First-principles data

At the r2SCAN level, a NaPd<sub>2</sub>Ag(114) slab (I4/mmm, tetragonal) shows a surface energy of 0.86 J/m².

At the r²SCAN+rVV10 level, a C<sub>20</sub>H<sub>26</sub>MnN<sub>4</sub>O<sub>12</sub>S<sub>2</sub>(011) slab (P-1, triclinic) (H-terminated, with H<sub>2</sub>O and 2 O beneath) shows a surface energy of 0.21 J/m².

According to r2SCAN, the (20-1) surface of Mo3MnB4 (Pm) has a surface energy of 2.98 J/m².

According to PET-MAD-S 1.6 (machine-learned potential), the (010) surface of Hf5Ga (Cmmm) (19.6 Å film) has a surface energy of 2.16 J/m².

According to r2SCAN, a DyNiP(10-14) slab (P6<sub>3</sub>/mmc, hexagonal) (NiP-terminated, with 2 Dy beneath) has a surface energy of 1.46 J/m².

At the r2SCAN level, an AuCu3-type ScIn<sub>3</sub>(111) slab shows a surface energy of 0.58 J/m².

At the r2SCAN level, a Ho<sub>5</sub>Tl<sub>3</sub>(10-12) slab (P6<sub>3</sub>/mcm, hexagonal) shows a surface energy of 1.00 J/m².

At the r²SCAN+rVV10 level, the (001) surface of LiBi4Nb3O14 (C2/c) shows a surface energy of 0.94 J/m².

At the r2SCAN level, a Ti<sub>2</sub>Ge<sub>3</sub>Si(113) slab (Pmma, orthorhombic) shows a surface energy of 1.28 J/m².

At the r2SCAN level, a ReCo(0001) slab (P-6m2, hexagonal) shows a surface energy of 2.70 J/m².

According to r2SCAN, the (01-11) surface of CaZn2N2 (P-3m1) has a surface energy of 1.17 J/m².

According to r2SCAN, a Cu<sub>2</sub>ZrSn(10-11) slab (P6<sub>3</sub>/mmc, hexagonal) has a surface energy of 1.55 J/m².

At the r2SCAN level, a ScHfRe<sub>3</sub>Al(10-12) slab (P6<sub>3</sub>mc, hexagonal) shows a surface energy of 2.71 J/m².

According to r2SCAN, the (101) surface of TlCu4S3 (P4/mmm) (ending in half a plane of Tl over Cu) has a surface energy of 0.31 J/m².

At the r2SCAN level, a (01-1) slab of Mg8Hg3ReS12 (No. 1) shows a surface energy of 0.53 J/m².

At the r2SCAN level, the (0001) surface of GeMoN2S (P3m1) shows a surface energy of 0.04 J/m².

According to r2SCAN, the (110) surface of Cu2InAlSe4 (I-4) has a surface energy of 0.88 J/m².

At the r2SCAN level, a NdMgGa(11-20) slab (P-62m, hexagonal) shows a surface energy of 1.14 J/m².

According to r2SCAN, a ZnInAsSe(10-14) slab (R3m, rhombohedral) has a surface energy of 0.63 J/m².

According to r2SCAN, the (001) surface of Mg6CdZnO8 (P4/mmm) has a surface energy of 0.78 J/m².

At the PBEsol level, a Co<sub>2</sub>CuAl<sub>3</sub>(110) slab (P4/mmm, tetragonal) (8.0 Å thick film) shows a surface energy of 2.05 J/m².

At the r2SCAN level, a Nb<sub>11</sub>VSi<sub>11</sub>B(121) slab (Imm2, orthorhombic) shows a surface energy of 1.84 J/m².

According to r2SCAN, the (0001) surface of Ni3Sn (P63/mmc) (ending in Ni3Sn over Ni3Sn) has a surface energy of 1.56 J/m².

According to PET-OMat-S (machine-learned potential), a BaCoRhGe<sub>2</sub>(100) slab (I-4m2, tetragonal) (8.1 Å thick film) has a surface energy of 0.96 J/m².